ZrAuAg2 (#119) by DFT-PBEsol => bulk modulus 141 GPa